First-principles data

CoP2O7 [P-1, No. 2] by r2SCAN+U -> elastic constant (C44) 80.1 GPa, elastic constant (C55) 69.3 GPa, elastic constant (C66) 43.7 GPa, elastic constant (C14) 13.1 GPa, elastic constant (C15) 16.1 GPa, elastic constant (C16) -17.7 GPa
La4BiSb2P [P2/m, No. 10] by r2SCAN+rVV10 -> colour CIELAB (L*) 65, colour CIELAB (a*) 0.00, colour CIELAB (b*) -5, colour CIELAB (C*) 5
Sc2IrAg [Fm-3m, No. 225] by DFT-r2SCAN -> wavelength (dip in reflectance) 460 nm, reflectance (dip in reflectance) 34 %
Ba2In(OH)7 [C2/c, No. 15] by DFT-r2SCAN -> mean Bader basin volume (Ba) 24.7 Å³, mean Bader basin volume (In) 11.9 Å³, mean Bader basin volume (O) 17.0 Å³, mean Bader basin volume (H) 2.4 Å³
K2CaH4 [I4/mmm, No. 139] by r2SCAN shifted to the HSE06 gap -> refractive index at 589 nm (across c) 1.67, refractive index at 589 nm (along c) 1.65
Sc4IrZnGa2 [R-3m, No. 166] by DFT-r2SCAN -> unscreened plasma energy of free electrons 3.31 eV, least unscreened plasma energy over polarisations 3.20 eV, lowest plasmon 13.76 eV, sunlight absorbed by an opaque piece 46 %, daylight through a 10 nm film 26 %, width of hyperbolic range 0.00 eV
Cs2Hg(NO3)2 [C2/m] by DFT-HSE06 -> calculated band gap 4.20 eV
amorphous Zr0.62Cu0.38 alloy by DFT-r2SCAN (remark: a learned potential made the glass) -> density 7.131 g/cm³, formation energy -0.018 eV/atom
PbSb2Te4 [R-3m, No. 166] by HSE06+SOC -> undoped conductivity over relaxation time (a, 300 K) 0.066 ×10¹⁸ per Ω m s, undoped conductivity over relaxation time (a, 600 K) 0.70 ×10¹⁸ per Ω m s, undoped conductivity over relaxation time (a, 900 K) 2.3 ×10¹⁸ per Ω m s, undoped conductivity over relaxation time (c, 300 K) 0.0071 ×10¹⁸ per Ω m s, undoped conductivity over relaxation time (c, 600 K) 0.090 ×10¹⁸ per Ω m s, undoped conductivity over relaxation time (c, 900 K) 0.44 ×10¹⁸ per Ω m s
Rh2O3 [Pbcn, No. 60], H interstitial, in the growth regime where the defect forms most readily by r2SCAN with HSE06 band edges (remark: further charges may be stable) -> formation energy with Fermi level at valence band top (charge +1) 0.70 eV
NaBe4As3 [P4/mmm, No. 123] by DFT-HSE06 -> volume 16.3 Å³ per atom
Cu8O8(NO3) [Fmm2] by DFT-r2SCAN -> mean Bader charge (Cu) 1.16 e, mean Bader charge (N) 0.88 e, mean Bader charge (O) -0.92 e